Computed values

## Ba2Pd2Ag (space group C2/c)
r²SCAN results
electronic density of states at the Fermi level N(EF): 0.38 per eV per atom

## Ba4Pt2Br (space group R-3m)
r²SCAN+rVV10 results
electronic density of states at the Fermi level N(EF): 0.44 per eV per atom

## La2Pt3Zn6 (space group P-62m)
r²SCAN results
electronic density of states at the Fermi level N(EF): 0.43 per eV per atom

## LaEuPd4P4 (space group P4/mmm)
r²SCAN results
electronic density of states at the Fermi level N(EF): 0.45 per eV per atom